Computed values

AuIn2AsTe2 (space group I-4m2)
functional: PBEsol+D3
unit-cell volume (Z = 2): 371.4 Å³

NbSe2Cl2 (space group P-1)
functional: PET-OMat-S+D3(BJ) (machine-learned potential)
unit-cell volume: 231.1 Å³
number of atoms in the cell: 10
volume per atom: 23.11 Å³

NbS (niobium sulfide) (space group P-6m2)
functional: r2SCAN meta-GGA
unit cell volume (2 atoms): 31.26 Å³

Ge2WO5 (space group P21/c)
functional: r2SCAN+rVV10
cell volume V (64 atoms): 1002 Å³

W3NbS8 (space group P-6m2)
functional: PBE+D3(BJ)
unit cell volume: 212.1 Å³
number of atoms in the cell: 12

CaMgAgAuZn (space group C2221)
functional: r2SCAN+D3(BJ)-ATM+SOC
cell volume V (20 atoms): 414.2 Å³

W3MoCrN5 (tungsten molybdenum chromium nitride) (space group P3m1)
functional: SevenNet-l3i5 (machine-learned potential)
cell volume V (Z = 1): 101.0 Å³

RhPdAs (rhodium palladium arsenide) (space group P4/nmm)
functional: SevenNet-l3i5 (machine-learned potential)
unit cell volume (Z = 2): 95.01 Å³